Calculated properties

Y$_{2}$AgZn$_{7}$ in P$\bar{4}$m2, tetragonal | r2SCAN | plasma frequency 5.91 eV | rms Fermi velocity 6.92 ×10⁵ m/s | resistivity times mean free path 10.2 ×10⁻¹⁶ Ω m² | lowest plasma frequency 5.41 eV | highest plasma frequency 6.15 eV | resistivity times mean free path along best axis 9.12 ×10⁻¹⁶ Ω m²
HfFeGe in Pnma | r2SCAN | plasma frequency 1.81 eV | rms Fermi velocity 2.71 ×10⁵ m/s | resistivity times mean free path 45.2 ×10⁻¹⁶ Ω m² | lowest plasma frequency 1.75 eV | highest plasma frequency 1.84 eV | resistivity times mean free path along best axis 42.8 ×10⁻¹⁶ Ω m²
Zr$_{5}$NiPb$_{3}$ in P6$_{3}$/mcm, hexagonal | r2SCAN | plasma frequency 2.85 eV | rms Fermi velocity 2.88 ×10⁵ m/s | resistivity times mean free path 18.7 ×10⁻¹⁶ Ω m² | lowest plasma frequency 1.73 eV | highest plasma frequency 4.29 eV | resistivity times mean free path along best axis 8.63 ×10⁻¹⁶ Ω m²
Ni$_{5}$SiP in P4/mmm, tetragonal | r2SCAN | plasma frequency 3.73 eV | rms Fermi velocity 3.06 ×10⁵ m/s | resistivity times mean free path 12.4 ×10⁻¹⁶ Ω m² | lowest plasma frequency 3.65 eV | highest plasma frequency 3.88 eV | resistivity times mean free path along best axis 12.3 ×10⁻¹⁶ Ω m²
LuNiSi$_{2}$ in Cmcm, orthorhombic | r2SCAN | plasma frequency 4.87 eV | rms Fermi velocity 6.63 ×10⁵ m/s | resistivity times mean free path 14.6 ×10⁻¹⁶ Ω m² | lowest plasma frequency 3.97 eV | highest plasma frequency 5.30 eV | resistivity times mean free path along best axis 12.4 ×10⁻¹⁶ Ω m²
La$_{2}$Cu$_{7}$Zn$_{2}$Al in P2/m, monoclinic | r2SCAN | plasma frequency 4.22 eV | rms Fermi velocity 4.83 ×10⁵ m/s | resistivity times mean free path 14.2 ×10⁻¹⁶ Ω m² | lowest plasma frequency 3.52 eV | highest plasma frequency 5.17 eV | resistivity times mean free path along best axis 9.98 ×10⁻¹⁶ Ω m²
Y$_{2}$FeIrAl$_{4}$ in Amm2, orthorhombic | r2SCAN | plasma frequency 2.88 eV | rms Fermi velocity 3.14 ×10⁵ m/s | resistivity times mean free path 19.9 ×10⁻¹⁶ Ω m² | lowest plasma frequency 2.05 eV | highest plasma frequency 3.60 eV | resistivity times mean free path along best axis 12.6 ×10⁻¹⁶ Ω m²
ordered In$_{0.5}$Ga$_{0.5}$Sn in P4/mmm, tetragonal | r2SCAN | plasma frequency 9.74 eV | rms Fermi velocity 14.0 ×10⁵ m/s | resistivity times mean free path 7.64 ×10⁻¹⁶ Ω m² | lowest plasma frequency 9.20 eV | highest plasma frequency 10.00 eV | resistivity times mean free path along best axis 7.37 ×10⁻¹⁶ Ω m²
YHfGa$_{3}$ in Cmcm, orthorhombic | r2SCAN | plasma frequency 3.44 eV | rms Fermi velocity 4.95 ×10⁵ m/s | resistivity times mean free path 21.3 ×10⁻¹⁶ Ω m² | lowest plasma frequency 2.05 eV | highest plasma frequency 4.42 eV | resistivity times mean free path along best axis 12.8 ×10⁻¹⁶ Ω m²
BaNiAs in Pnma, orthorhombic | r2SCAN+rVV10 | plasma frequency 2.03 eV | rms Fermi velocity 2.17 ×10⁵ m/s | resistivity times mean free path 27.6 ×10⁻¹⁶ Ω m² | lowest plasma frequency 0.99 eV | highest plasma frequency 3.20 eV | resistivity times mean free path along best axis 11.8 ×10⁻¹⁶ Ω m²
Sc$_{2}$CoRh in Fm$\bar{3}$m, cubic | r2SCAN | plasma frequency 3.98 eV | rms Fermi velocity 6.05 ×10⁵ m/s | resistivity times mean free path 19.4 ×10⁻¹⁶ Ω m²
LaY$_{2}$Sn$_{7}$ in Cmmm, orthorhombic | r2SCAN | plasma frequency 4.24 eV | rms Fermi velocity 6.98 ×10⁵ m/s | resistivity times mean free path 20.7 ×10⁻¹⁶ Ω m² | lowest plasma frequency 3.18 eV | highest plasma frequency 4.93 eV | resistivity times mean free path along best axis 16.1 ×10⁻¹⁶ Ω m²
Pa3PuO8 in Pm-3m | r2SCAN+U | plasma frequency 1.33 eV | rms Fermi velocity 1.56 ×10⁵ m/s | resistivity times mean free path 47.6 ×10⁻¹⁶ Ω m² | spin polarisation of current 100 %
SbTeSe$_{3}$ in P2$_{1}$/m, monoclinic | r2SCAN+rVV10 | plasma frequency 2.76 eV | rms Fermi velocity 10.6 ×10⁵ m/s | resistivity times mean free path 68.6 ×10⁻¹⁶ Ω m² | lowest plasma frequency 0.20 eV | highest plasma frequency 4.76 eV | resistivity times mean free path along best axis 23.0 ×10⁻¹⁶ Ω m²
SrPd$_{6}$Ag$_{6}$ in Immm, orthorhombic | r2SCAN | plasma frequency 4.54 eV | rms Fermi velocity 6.53 ×10⁵ m/s | resistivity times mean free path 16.3 ×10⁻¹⁶ Ω m² | lowest plasma frequency 4.25 eV | highest plasma frequency 4.78 eV | resistivity times mean free path along best axis 14.4 ×10⁻¹⁶ Ω m²
V$_{3}$RuIr$_{6}$ in P2$_{1}$/m, monoclinic | r2SCAN | plasma frequency 3.13 eV | rms Fermi velocity 3.07 ×10⁵ m/s | resistivity times mean free path 17.5 ×10⁻¹⁶ Ω m² | lowest plasma frequency 2.83 eV | highest plasma frequency 3.66 eV | resistivity times mean free path along best axis 13.3 ×10⁻¹⁶ Ω m²
AgZn$_{6}$Al$_{2}$ in C2/m, monoclinic | r2SCAN | plasma frequency 6.85 eV | rms Fermi velocity 12.0 ×10⁵ m/s | resistivity times mean free path 13.2 ×10⁻¹⁶ Ω m² | lowest plasma frequency 6.44 eV | highest plasma frequency 7.28 eV | resistivity times mean free path along best axis 11.9 ×10⁻¹⁶ Ω m²
Ba$_{5}$Si$_{3}$F in I4/mcm, tetragonal | r2SCAN | plasma frequency 1.68 eV | rms Fermi velocity 2.30 ×10⁵ m/s | resistivity times mean free path 47.4 ×10⁻¹⁶ Ω m² | lowest plasma frequency 0.71 eV | highest plasma frequency 2.00 eV | resistivity times mean free path along best axis 36.3 ×10⁻¹⁶ Ω m²
MgPdZn in Imma, orthorhombic | r2SCAN | plasma frequency 6.03 eV | rms Fermi velocity 8.70 ×10⁵ m/s | resistivity times mean free path 12.6 ×10⁻¹⁶ Ω m² | lowest plasma frequency 4.11 eV | highest plasma frequency 7.29 eV | resistivity times mean free path along best axis 8.77 ×10⁻¹⁶ Ω m²
GdNiGeSi in Cmcm, orthorhombic | r2SCAN | plasma frequency 4.17 eV | rms Fermi velocity 5.90 ×10⁵ m/s | resistivity times mean free path 17.7 ×10⁻¹⁶ Ω m² | lowest plasma frequency 2.56 eV | highest plasma frequency 4.85 eV | resistivity times mean free path along best axis 13.2 ×10⁻¹⁶ Ω m²
La$_{4}$SnBi$_{2}$Se in P2/m, monoclinic | r2SCAN+rVV10 | plasma frequency 1.50 eV | rms Fermi velocity 4.85 ×10⁵ m/s | resistivity times mean free path 111 ×10⁻¹⁶ Ω m² | lowest plasma frequency 1.37 eV | highest plasma frequency 1.58 eV | resistivity times mean free path along best axis 101 ×10⁻¹⁶ Ω m²
Sc2NiPd in P4/mmm | r2SCAN | plasma frequency 6.51 eV | rms Fermi velocity 6.57 ×10⁵ m/s | resistivity times mean free path 7.72 ×10⁻¹⁶ Ω m² | lowest plasma frequency 6.48 eV | highest plasma frequency 6.52 eV | resistivity times mean free path along best axis 7.69 ×10⁻¹⁶ Ω m²
Ta$_{3}$V$_{2}$Mo in Cmmm, orthorhombic | r2SCAN | plasma frequency 2.87 eV | rms Fermi velocity 2.52 ×10⁵ m/s | resistivity times mean free path 17.1 ×10⁻¹⁶ Ω m² | lowest plasma frequency 2.48 eV | highest plasma frequency 3.19 eV | resistivity times mean free path along best axis 15.4 ×10⁻¹⁶ Ω m²
Y5Ru2Sn in I4/mcm | r2SCAN | plasma frequency 2.35 eV | rms Fermi velocity 2.63 ×10⁵ m/s | resistivity times mean free path 25.6 ×10⁻¹⁶ Ω m² | lowest plasma frequency 2.22 eV | highest plasma frequency 2.59 eV | resistivity times mean free path along best axis 20.6 ×10⁻¹⁶ Ω m²